PbIBr (space group P3m1, trigonal); HSE06; computed smallest direct gap: 3.17 eV; bandgap calculated with spin–orbit coupling (SOC): 2.39 eV; computed smallest direct gap including spin–orbit coupling (SOC): 2.39 eV
AlAsO₄ (space group I4̄, tetragonal); HSE06; computed smallest direct gap: 6.61 eV
NaLaMgPoO₆ (space group P2₁/m, monoclinic); r²SCAN; computed smallest direct gap: 1.76 eV; bandgap calculated with spin–orbit coupling (SOC): 1.78 eV
Ga7S10 (space group R32); HSE06; computed smallest direct gap: 3.41 eV; bandgap calculated with spin–orbit coupling (SOC): 3.38 eV
KBaBAs₂O₈ (space group Cc, monoclinic); HSE06; computed smallest direct gap: 6.16 eV; bandgap calculated with spin–orbit coupling (SOC): 6.13 eV
C₈H₁₀Br₂MnN₄O₂ (space group C2/c, monoclinic); HSE06; computed smallest direct gap: 2.75 eV
NaV(SO₄)₂ (space group R3̄, rhombohedral); HSE06; computed smallest direct gap: 3.51 eV
LiLuTe₂ (space group P3m1, trigonal); HSE06; computed smallest direct gap: 3.13 eV
C₂₄H₂₀Cl₂N₄ (space group P1̄, triclinic); HSE06; computed smallest direct gap: 3.38 eV; bandgap calculated with spin–orbit coupling (SOC): 3.21 eV
RuSeS (space group Pmn21); HSE06; computed smallest direct gap: 2.09 eV; bandgap calculated with spin–orbit coupling (SOC): 1.51 eV
ScIn₃S₆ (space group R3, rhombohedral); HSE06; computed smallest direct gap: 2.43 eV
Na₂MnFeO₄ (space group P2/m, monoclinic); r2SCAN+U; computed smallest direct gap: 0.51 eV